{"formula": "Sc₃AlO₆", "sg": "R3̄, No. 148", "xc": "PBE0", "net magnetic moment [μB per formula unit]": 0.00}
{"formula": "YCoSi", "sg": "P4/nmm, No. 129", "xc": "vdW-DF", "magnetic moment [μB per formula unit]": 0.17}
{"formula": "Tl8Sm7InSe16", "sg": "C2/m", "xc": "r2SCAN+rVV10", "remark": "4f moments left out", "magnetic moment [μB per formula unit]": 0.00}
{"formula": "Nb2V3Ni", "sg": "R-3m", "xc": "DFT (r2SCAN)", "magnetic moment per formula unit [μB]": 0.00}